| Compound | Space group | Functional | Remark | Result |
|---|---|---|---|---|
| Y2BiO2 | I4/mmm | DFT (r2SCAN) | - | unit cell volume (10 atoms) 201.8 Å³ |
| RuNi2Al3 | P-3m1, #164 | DFT (r2SCAN) | - | unit-cell volume (Z = 1) 73.77 Å³; volume per atom 12.30 Å³ |
| In4BrCl3 | Cm | SevenNet-l3i5 (machine-learned potential) | - | cell volume V (16 atoms) 517.3 Å³ |
| PtCoGeSi | P4mm | DFT (PBEsol) | - | cell volume V 53.87 Å³; number of atoms in the cell 4 |
| SnSiGe2 | I212121 | DFT (PBEsol) | - | unit cell volume 395.5 Å³; number of formula units Z 4 |
| K2PbS2O8 | R-3m | hybrid DFT (HSE06) | - | unit cell volume (hexagonal axes) 560.7 Å³; number of atoms in the cell 39 |
| LiYGa | Immm, #71 | DFT (PBE) | - | unit-cell volume (Z = 4) 255.6 Å³ |
| YGaN2 | P3m1, #156 | DFT (PBE) | - | volume of the conventional unit cell (Z = 1) 60.96 Å³; volume per atom 15.24 Å³ |
| Ta8Ni | I4/mmm, #139 | r2SCAN+rVV10 | - | unit-cell volume (18 atoms) 307.1 Å³; volume per atom 17.06 Å³ |
| Au2Sn2O3 | Pm | r2SCAN+rVV10 | - | unit cell volume (70 atoms) 1014 Å³ |
| A-type Pr2O3 | P-3m1, #164 | revPBE | - | volume of the unit cell 82.95 Å³; number of formula units Z 1 |
| Sr2SnPtO6 | Fm-3m, #225 | rSCAN | - | cell volume V 513.0 Å³; number of formula units Z 4 |
| Fr4ClBr3 | Pm-3m, #221 | r2SCAN+SOC | - | cell volume 403.8 Å³; number of atoms in the cell 8; volume per atom 50.48 Å³ |
| rock-salt HfC | Fm-3m | DFT (r2SCAN) | - | volume of the conventional unit cell (Z = 4) 99.51 Å³ |
| Na2SnO3 | C2/c, #15 | SevenNet-l3i5 (machine-learned potential) | - | volume of the unit cell 366.0 Å³; number of formula units Z 4 |
| PuSn | Fm-3m, #225 | DFT (LDA) | not the ground state | unit-cell volume 229.5 Å³; number of formula units Z 4; volume per atom 28.69 Å³ |